Calculated properties

Be4ZnCdSe6 [#1] by hybrid DFT (HSE06) -> average distance from Cd to its 4 nearest neighbors 2.596 Å